Computed values

MoO3 (space group Pna21), S on O's site, site 4a at 0.2 0.29 0.46 / HSE06 hybrid DFT (remark: further charges may be stable) / transition level above valence band (+4/+2): 2.51 eV / transition level below conduction band (+4/+2): 0.57 eV / transition level above valence band (+2/0): 2.60 eV / transition level below conduction band (+2/0): 0.47 eV
monoclinic TbTaO4 (space group C2/c), W-on-Ta substitution / HSE06 hybrid DFT (remark: further charges may be stable; 4f levels left out) / transition level above valence band (+1/0): 3.74 eV / transition level below conduction band (+1/0): 1.97 eV / transition level above valence band (0/-1): 4.52 eV / transition level below conduction band (0/-1): 1.18 eV / transition level above valence band (-1/-3): 5.53 eV / transition level below conduction band (-1/-3): 0.18 eV
wurtzite ZnO, magnesium substitutional on zinc adjacent to a tin substitutional on zinc / r2SCAN meta-GGA / transition level above valence band (+2/+1): 1.26 eV
AgCaP (space group P$\bar{6}$2m, No. 189), calcium vacancy / r2SCAN with HSE06 band edges / transition level above valence band (0/-1): 0.02 eV / transition level below conduction band (0/-1): 0.13 eV / transition level above valence band (-1/-2): 0.09 eV / transition level below conduction band (-1/-2): 0.06 eV
As$_{2}$Se$_{3}$ (space group P$\bar{1}$, No. 2), phosphorus substitutional on selenium, 2i site at (0.23, 0.38, 0.24) / r2SCAN+rVV10 with HSE06 band edges / transition level above valence band (+1/0): 0.45 eV / transition level below conduction band (+1/0): 1.46 eV / transition level above valence band (0/-1): 0.85 eV / transition level below conduction band (0/-1): 1.05 eV
diamond (C), substitutional sulfur adjacent to substitutional sulfur / HSE06 hybrid DFT (remark: S_C–S_C(+3) may not be converged) / transition level above valence band (+3/+2): 0.19 eV / transition level below conduction band (+3/+2): 5.11 eV
BaZnF4 (space group Cmc21), interstitial Zn / r2SCAN with HSE06 band edges (remark: further charges may be stable) / transition level above valence band (+2/0): 5.18 eV / transition level below conduction band (+2/0): 1.96 eV
Nb$_{2}$Li$_{8}$O$_{9}$ (space group P$\bar{1}$, No. 2), native oxygen interstitial / r2SCAN with HSE06 band edges / transition level above valence band (-1/-2): 2.47 eV / transition level below conduction band (-1/-2): 2.47 eV